Formula  Symmetry  System  Theory  Remark  Result
Na$_2$Ni(SeO$_4$)$_2$·2H$_2$O  P$\bar{1}$  -  r²SCAN+U  -  elastic constant (C45) 0.2 GPa; elastic constant (C46) -0.9 GPa; elastic constant (C56) 3.7 GPa
K5NaO2Cl2  Amm2  -  r²SCAN+rVV10 shifted to the HSE06 gap  -  refractive index at 589 nm (along a) 1.65; refractive index at 589 nm (along b) 1.66; refractive index at 589 nm (along c) 1.66
Sc4PtIn3  P4/mmm  -  r²SCAN  -  shear modulus 38.1 GPa; Young's modulus 98.7 GPa; Poisson ratio 0.29; density 7.00 g/cm³; hydrostatic bulk modulus 80.0 GPa; universal anisotropy index 1.1
Cd4SeS3  R3m  -  r²SCAN+rVV10  -  electrons per atom (filled shells, Cd 4d) 10; band centre from the valence band top (filled shells, Cd 4d) -7.84 eV; electrons per atom (filled shells, Se 4p) 5.2; band centre from the valence band top (filled shells, Se 4p) -1.93 eV; electrons per atom (filled shells, S 3p) 5.2; band centre from the valence band top (filled shells, S 3p) -2.33 eV
SnBi  C2/m  -  r²SCAN+rVV10  -  states at the Fermi level 0.47 per eV per atom
Sc4Sb2N  I4/mmm  -  r²SCAN  -  colour CIELAB (L*) 62; colour CIELAB (a*) -1; colour CIELAB (b*) -4; colour CIELAB (C*) 4
hexagonal Nb$_3$S$_4$(10$\bar{1}$0) on top of cubic BeS(110)  -  -  r²SCAN+rVV10  -  shortest distance across 2.10 Å; interface dipole -0.42 eV
HfSiO4  I41/amd  holes  HSE06 + SOC  -  Seebeck coefficient at 600 K (doping 1e+18 per cm³) 753 μV/K; Seebeck coefficient at 600 K (doping 1e+19 per cm³) 555 μV/K; Seebeck coefficient at 600 K (doping 1e+20 per cm³) 360 μV/K; Seebeck coefficient at 600 K (doping 1e+21 per cm³) 189 μV/K
MgNi4CoO8  P-1  -  r²SCAN+U  -  mean Bader charge (Mg) 1.76 e; mean Bader charge (Ni) 1.38 e; mean Bader charge (Co) 1.64 e; mean Bader charge (O) -1.11 e
CuFeBr$_4$  I$\bar{4}$  -  r²SCAN+U+rVV10 shifted to the HSE06 gap  -  refractive index at long wavelengths 2.24; electronic permittivity 5.03; refractive index at 589 nm 3.21; birefringence at long wavelengths 0.139; birefringence at 589 nm 0.592; onset of direct absorption at 1 per μm 2.12 eV
Mn2Ge  P63/mmc  Ga substituting for Mn (11-fold site), 1 in 24  PBEsol  -  substitution energy 0.81 eV
a-Al$_2$O$_3$-HfO$_2$-SrO (24 mol% HfO$_2$ and 16 mol% SrO, balance Al$_2$O$_3$)  -  -  r²SCAN+rVV10  a learned potential made the glass; this method failed its lab check; its conductivities tend to be low  Allen-Feldman thermal conductivity at 300 K 0.988 W/(m K); thermal diffusivity at 300 K 0.421 mm²/s
HfZr$_3$O$_8$  P$\bar{1}$  -  r²SCAN+rVV10  -  formation energy -3.82 eV per atom
LaAgO$_2$  P6$_3$/mmc  -  PBEsol  -  formation energy -2.20 eV per atom
Y$_2$Rh$_5$SnSi$_2$  P4/mbm  -  r²SCAN  -  colour CIELAB (L*) 74; colour CIELAB (a*) 2; colour CIELAB (b*) 7; colour CIELAB (C*) 7
CuC$_3$N$_3$H$_4$Cl  P$\bar{1}$  -  r²SCAN+rVV10  -  electron mass within layers 2.8 m_e; electron density of states mass 3.2 m_e; effective density of conduction states at 300 K 1.5e+20 per cm³; distance to the next conduction band 0.21 eV; hole mass 14 m_e; hole mass within layers 19 m_e
AuZnIn$_4$  P4/mmm  -  r²SCAN  -  volume 23.5 Å³ per atom
trigonal RbK3Na2As2 (rubidium potassium sodium arsenide)  P3m1, No. 156  -  PET-OMat-S (machine-learned potential)  -  lowest optical phonon at the zone centre (negative if imaginary) 47.39 cm⁻¹
CsRb$_4$K$_3$F$_8$  R$\bar{3}$m  -  r²SCAN  -  mean electron effective mass 0.50 electron masses
SrPdTeO$_6$  P312  holes  HSE06 + SOC  -  Seebeck coefficient at 600 K (doping 1e+18 per cm³) 752 μV/K; Seebeck coefficient at 600 K (doping 1e+19 per cm³) 553 μV/K; Seebeck coefficient at 600 K (doping 1e+20 per cm³) 358 μV/K; Seebeck coefficient at 600 K (doping 1e+21 per cm³) 178 μV/K
C$_4$H$_7$BF$_2$N$_2$O$_2$  P2$_1$/c  -  r²SCAN+rVV10  -  formation energy -0.74 eV per atom
monoclinic Rb2Pm2US6  C2/m  -  r²SCAN+rVV10  -  formation energy -2.04 eV per atom
LaPdPtSi2  P4/nmm  -  r²SCAN  -  absorption of a small sphere in water (400 to 700 nm) 21 μm²/μm³; absorption of a small sphere in water (700 to 1350 nm) 7.4 μm²/μm³
tetragonal Zr2Ni2AlBi  I-42d  -  r²SCAN shifted to the HSE06 gap + SOC  -  refractive index at 589 nm (across c) 4.62; refractive index at 589 nm (along c) 4.80
Na3WO3F3  R3  -  AM05  -  lowest optical phonon at the zone centre (negative if imaginary) 114.7 cm⁻¹
CaB$_2$Se$_4$  I4/m  fixed CaB$_2$S$_4$ cell  rVV10  -  hole mass (harmonic mean over directions) 0.635 m_e
Ca$_3$La$_3$(BO$_3$)$_5$  P6$_3$mc  -  r²SCAN  signs depend on the cell's orientation  piezoelectric strain coefficient (d15) 0.9 pC/N; piezoelectric strain coefficient (d31) 0.3 pC/N; piezoelectric strain coefficient (d33) -0.4 pC/N
orthorhombic BaAu$_2$P$_4$(001) on top of orthorhombic Ca$_3$Ti$_2$O$_7$(100)  -  -  r²SCAN+rVV10  -  shortest distance across 1.63 Å
cubic LaMg$_3$(111) on top of tetragonal ThSiO$_4$(110)  -  -  r²SCAN+rVV10  this method failed a lab check: work of separation  work of separation 1.32 J/m²
CaHfNi$_2$Al$_4$  Amm2  -  r²SCAN  -  colour CIELAB (L*) 79; colour CIELAB (a*) -2; colour CIELAB (b*) 2; colour CIELAB (C*) 3
Bi$_3$P  R3m  -  r²SCAN+rVV10  -  theoretical layer band gap 0.00 eV
ζ-MnZn$_{13}$  -  -  r²SCAN  -  resistivity times mean free path along worst axis 22.0 ×10⁻¹⁶ Ω m²